DFT results

formula	symmetry	theory	result
Ba3La2YTe6	C2/m	r2SCAN+rVV10	calculated E$_g$ 0.0 eV
Fe2 Se3	R-3	DFT (PBEsol)	formation energy -0.3 eV/atom